{"compound": "La8CoRhPt2", "space_group": "P2/m", "method": "r²SCAN", "occupation n_5d per La atom": 2.1, "normalized first moment of the occupied La 5d projected density of states about EF [eV]": -1.75, "occupation n_4f per La atom": 0.2, "normalized first moment of the occupied La 4f projected density of states about EF [eV]": -2.04, "occupation n_3d per Co atom": 7.9, "normalized first moment of the occupied Co 3d projected density of states about EF [eV]": -1.78}